{"formula": "CaN2Zn2", "sg": "P-3m1, trigonal", "xc": "r²SCAN", "nearest neighbours (Zn–N) [Å]": 2.08, "nearest neighbours (Ca–N) [Å]": 2.53}